Simulation summary

Ti2Fe2CoGa in P-3m1 | r2SCAN meta-GGA | unit cell volume (6 atoms) 73.14 Å³
Th₂Al₂O₅S₂ in I4/mmm | r2SCAN meta-GGA | unit cell volume 340.1 Å³ | number of atoms in the cell 22
MoLiRbO₄ in P6₃ | r2SCAN meta-GGA | unit cell volume 251.3 Å³ | number of atoms in the cell 14 | volume per atom 17.95 Å³
MnFe2 in Fmmm | PET-OMat-S (machine-learned potential) | cell volume 134.8 Å³ | number of formula units Z 4 | volume per atom 11.23 Å³
CaNi5 in P6/mmm | DFT (PBE) | unit cell volume (Z = 1) 83.13 Å³
Li₂AuAsS₄ in P4̄2m | DFT (PBEsol) | conventional cell volume 163.1 Å³ | number of formula units Z 1
CrNaBrCl₂ in Cc | r2SCAN+rVV10 | unit cell volume (Z = 4) 459.6 Å³
InBr₃ in C2/m | r2SCAN meta-GGA | cell volume V 529.8 Å³ | number of atoms in the cell 16
β′-AgZn in Pm-3m | r2SCAN meta-GGA | volume of the unit cell 30.98 Å³ | number of atoms in the cell 2 | volume per atom 15.49 Å³
Sr₂GeVO₆ in P3̄m1 | SevenNet-l3i5 (machine-learned potential) | unit-cell volume (Z = 1) 134.1 Å³
In₄S₂SeTe₃ in Imm2 | r2SCAN meta-GGA | unit cell volume 535.3 Å³ | number of atoms in the cell 20 | volume per atom 26.76 Å³
SnRh₃ in P6₃/mmc | rSCAN | volume of the unit cell (8 atoms) 120.9 Å³
rutile HfO₂ | rev-vdW-DF2 | unit cell volume (6 atoms) 73.98 Å³ | volume per atom 12.33 Å³
V2RhPd2Ga in P-3m1 | DFT (PBE) | conventional cell volume 175.3 Å³ | number of atoms in the cell 12
Ir₂RhNi₂ in C2/m | r2SCAN meta-GGA | volume of the conventional unit cell 127.2 Å³ | number of atoms in the cell 10 | volume per atom 12.72 Å³
BaSrSnTiO6 in Pmmm | rigid-ion Morse (force field) | unit cell volume (10 atoms) 130.8 Å³
WTiLi₂O₆ in R3 | PET-OMAD-S (machine-learned potential) | cell volume (hexagonal axes) 298.5 Å³ | number of formula units Z 3 | volume per atom 9.951 Å³
RbNaCd2Bi2 in P4mm | r2SCAN meta-GGA | unit-cell volume 206.2 Å³ | number of atoms in the cell 6
GaCe₃ in Pm3̄m | MACE-MPA-0 (machine-learned potential) | volume of the unit cell 101.6 Å³ | number of formula units Z 1 | volume per atom 25.39 Å³
Mg₂₂Tb₆Li in Fm3̄m | r2SCAN meta-GGA | cell volume (Z = 4) 2849 Å³
RhPtAl2 in Pmmm | optB88-vdW | volume of the conventional unit cell (Z = 1) 57.64 Å³
SnPd₂La₂As in P6̄m2 | PET-OMAD-S (machine-learned potential) | unit cell volume 140.2 Å³ | number of formula units Z 1 | volume per atom 23.36 Å³
CuAuLaCa in P3m1 | r2SCAN meta-GGA | cell volume (4 atoms) 106.4 Å³
Pt₂Ge in P6₃/mmc | optPBE-vdW | unit cell volume (Z = 2) 97.83 Å³